Computed values

formula, symmetry, theory, calculated energy gap including spin-orbit interaction [eV]
monoclinic Pd₈ZnBi₂, "C2/m, No. 12", r2SCAN meta-GGA, 0.00